Simulation summary

compound  space group  case  method  remark  B0 [GPa]
NaBaCoH6  F-43m  -  PET-OMat-S (machine-learned potential)  -  34
SrAlBi  Pnma  -  r²SCAN+rVV10  -  37
Sr6YMn(BO3)6  P-1  -  r²SCAN+U  -  87
MnPt7  Fm-3m  -  DFT-HSE06  not the ground state  247
Ca2SrAl2As4  C2/m  -  PET-MAD-S 1.6 (machine-learned potential)  -  42
MgBe2Te3  Cc  -  r²SCAN+rVV10  -  52
PdBi2  Pa-3  no spin  DFT-r2SCAN  -  79
Y6RhAl2  P-62m  -  DFT-r2SCAN  -  58
post-perovskite CaPtO3  -  -  DFT-r2SCAN  -  170
Sc4RhIn  P4/mmm  -  DFT-PBEsol  -  75
FeRu6Al5  Immm  -  DFT-r2SCAN  -  225
TbPd2Ge2  I4/mmm  -  DFT-r2SCAN  -  125
CrMnGaC  P-3m1  -  DFT-r2SCAN  -  154
SrAcAlTiO6  P42/mmc  -  DFT-r2SCAN  -  192
Ca4Al2Si2O11  C2  -  DFT-r2SCAN  -  153
Y5Co4  C2/m  -  DFT-r2SCAN  -  60
KPdO6Br  P312  -  DFT (LDA)  -  69
Au4Be3  P4/mmm  -  DFT-r2SCAN  -  159
Ca4Mg3FeSi8O24  P1  -  r²SCAN+U  -  115
CaLaH5  P4/mmm  -  DFT-PBEsol  -  65
TiGeO4  P2/c  -  DFT-r2SCAN  -  248
Mn2AsPO7  Cm  -  r²SCAN+U  -  110
Nb3Ta2W3  Immm  -  DFT-r2SCAN  -  227
monoclinic silver antimony sulfide  C2/c  -  DFT-r2SCAN  -  26